| Crystal | Method | m$_{spin}$(Ti) [μB] |
|---|---|---|
| A15 Ti$_{3}$Ir | B3LYP | 0.37 |